{"compound": "Ir2ZnGe", "space_group": "#225", "method": "GGA-PBEsol", "density of states within about 0.2 eV of the Fermi level [states/eV per atom]": 0.413, "shear modulus (Hill average) [GPa]": 48.42, "Young's modulus (Hill average) [GPa]": 136.3, "elastic constant C11 [GPa]": 280.9, "elastic constant C12 [GPa]": 227.5, "elastic constant C44 [GPa]": 72.09}
{"compound": "CGe2Si5", "space_group": "#156", "method": "GGA-PBEsol", "density of states within about 0.2 eV of the Fermi level [states/eV per atom]": 0.095}
{"compound": "La6C2SnSb", "space_group": "#225", "method": "HSE03", "density of states within about 0.2 eV of the Fermi level [states/eV per atom]": 0.537, "shear modulus (Hill average) [GPa]": 45.14, "Young's modulus (Hill average) [GPa]": 110.6, "elastic constant C11 [GPa]": 142.3, "elastic constant C12 [GPa]": 29.23, "elastic constant C44 [GPa]": 38.82}
{"compound": "ReNi7", "space_group": "P-6m2", "method": "HSE06 hybrid DFT", "density of states within about 0.2 eV of the Fermi level [states/eV per atom]": 0.469}
{"compound": "In5Pt2Zr", "space_group": "#139", "method": "rMS-RPBEl", "density of states within about 0.2 eV of the Fermi level [states/eV per atom]": 0.276}
{"compound": "NiNbGe", "space_group": "#139", "system": "(0 0 1) surface plane, d_slab = 6.4 Å", "method": "GGA-PBEsol", "density of states within about 0.2 eV of the Fermi level [states/eV per atom]": 0.643}
{"compound": "NiTe", "space_group": "#160", "system": "sheet, 3-layer", "method": "rVV10", "density of states within about 0.2 eV of the Fermi level [states/eV per atom]": 0.803}
{"compound": "AlCd2", "space_group": "#65", "method": "HISS", "density of states within about 0.2 eV of the Fermi level [states/eV per atom]": 0.281}
{"compound": "GaAlCuY", "space_group": "#36", "method": "AM05", "density of states within about 0.2 eV of the Fermi level [states/eV per atom]": 0.424}
{"compound": "AlPtSr2", "space_group": "#160", "method": "vdW-DF-cx", "density of states within about 0.2 eV of the Fermi level [states/eV per atom]": 0.735, "mean Fermi velocity [10⁵ m/s]": 4.450}
{"compound": "Au2YMg2", "space_group": "#139", "method": "GGA-PBEsol", "density of states within about 0.2 eV of the Fermi level [states/eV per atom]": 0.518, "elastic constant C11 [GPa]": 80.76, "elastic constant C12 [GPa]": 82.69, "elastic constant C13 [GPa]": 66.53, "elastic constant C33 [GPa]": 142.7, "elastic constant C44 [GPa]": 24.71}
{"compound": "Y3ScGeBiSe2", "space_group": "#6", "system": "lattice parameters set to Y3ScGeBiTe2 values", "method": "GGA-PBEsol", "density of states within about 0.2 eV of the Fermi level [states/eV per atom]": 0.317}